[r2SCAN shifted to the HSE06 gap] BiGaO3 (Cm): onset of direct absorption at 1 per μm = 4.10 eV, calculated onset above band gap = 0.76 eV, onset of direct absorption at 10 per μm = 4.63 eV, direct absorption at 589 nm = 0.00 per μm, efficiency of an ideal solar cell 0.5 μm thick by direct absorption = 0.0 %
[DFT (r2SCAN)] TlHgIrF6 (P-31c): field gradient Vzz (Tl) = -2.13 ×10²¹ V/m², field gradient's asymmetry (Tl) = 0.00, field gradient Vzz (F) = 13.0 ×10²¹ V/m², field gradient's asymmetry (F) = 0.80
[r2SCAN+rVV10] RbSb (P21/c): electron density of states mass = 0.82 m_e, effective density of conduction states at 300 K = 1.9e+19 per cm³, distance to the next conduction band = 0.31 eV, hole mass = 1.4 m_e, hole density of states mass = 3.0 m_e, effective density of valence states at 300 K = 1.3e+20 per cm³
[DFT (r2SCAN)] La2Zn2Ge (C2/m): nearest neighbours (Zn–Zn) = 2.45 Å, nearest neighbours (Zn–Ge) = 2.49 Å, nearest neighbours (La–Zn) = 3.20 Å, nearest neighbours (La–Ge) = 3.22 Å
[hybrid DFT (HSE06)] Ce2CuO2Se2 (P42/nmc): calculated band gap = 0.00 eV
[DFT (PBEsol)] Zn4SSe3 (Cm): lowest optical phonon at the zone centre (negative if imaginary) = 55.22 cm⁻¹, mean electronic relative permittivity = 7.089, long-wavelength refractive index (mean over directions) = 2.663
[r2SCAN+U] Ca2MnO3(PO4) (Cm): mean Bader charge (Ca) = 1.66 e, mean Bader charge (Mn) = 2.04 e, mean Bader charge (P) = 3.88 e, mean Bader charge (O) = -1.32 e
[HSEsol] MgB4 (Pnma): calculated band gap = 0.66 eV
[TASK] LuNi4In (F-43m): calculated band gap = 0.00 eV
[DFT (r2SCAN)] RhNb3Te6 (P6322): calculated band gap with spin-orbit coupling = 0.00 eV
[r2SCAN+rVV10] C8H12Cl2N4Zn (P-1): energy above hull = 189 meV/atom, cohesive energy = 4.43 eV/atom, density = 1.82 g/cm³
[DFT (r2SCAN)] Hf4SnC2S (P-6m2): shear modulus = 109 GPa, Young's modulus = 266 GPa, Poisson ratio = 0.22, density = 11.5 g/cm³, hydrostatic bulk modulus = 160 GPa, universal anisotropy index = 0.06